r2SCAN+rVV10 run on WTa [Cmmm, no. 65] finished: rigidity modulus = 80 GPa, Young's modulus E = 218 GPa
r2SCAN meta-GGA run on WPaLi2O6 [P-1, no. 2] finished: elastic stiffness constant C24 = 21.6 GPa, elastic stiffness constant C25 = 8.2 GPa, elastic stiffness constant C26 = 2.5 GPa, elastic stiffness constant C34 = 9.6 GPa, elastic stiffness constant C35 = -5.9 GPa, elastic stiffness constant C36 = -0.8 GPa
r2SCAN+U run on MnMg4O5 [C2/m, no. 12] finished: hole effective mass at 18° from the c* axis = 2.6 m_e, effective hole mass parallel to b = 3.2 m_e, hole effective mass mh* at 18° from [100] = 12 m_e
r2SCAN meta-GGA run on CoSc3Sb2 [Pnma, no. 62] finished: average partial charge on scandium by Bader partitioning = 1.47 e, average partial charge on cobalt by Bader partitioning = -1.23 e, average partial charge on antimony by Bader partitioning = -1.59 e